First-principles data

Crystal	Symmetry	Theory	RPA interlayer binding energy [meV/Å²]
chalcostibite CuSbS2	Pnma	the RPA on parting layers (on PBEsol's orbitals, with r2SCAN+D4's spacing and relaxation)	48.3